Calculated properties

crystal, symmetry, functional, remark, result
tetragonal RbKNpO4, "I4mm, tetragonal", DFT-r2SCAN, -, total magnetic moment per formula unit 0.00 μB
tetragonal lithium beryllium silicate (Li2BeSiO4), "I-42m, tetragonal", DFT-r2SCAN, -, magnetic moment 0.00 μB/formula unit
rhombohedral strontium cyanate (SrC2O2N2), "R3c, rhombohedral", DFT-r2SCAN, -, magnetic moment 0.00 μB per formula unit
monoclinic InSn4Bi, "C2/m, monoclinic", DFT-r2SCAN, -, net moment m per formula unit 0.00 Bohr magnetons
orthorhombic Fr2TaOF5, "Cmc21, orthorhombic", r²SCAN+rVV10, -, magnetic moment per formula unit 0.00 μB
trigonal SnV3S5Te3, "P3m1, trigonal", rev-vdW-DF2, another spin order may be lower, magnetic moment 2.31 μB/formula unit
monoclinic ScWN3, "C2/c, monoclinic", DFT-r2SCAN, -, total spin moment 0.00 μB per formula unit
Nb8TlC4, C2/m, DFT-r2SCAN, -, magnetic moment 0.00 μB/formula unit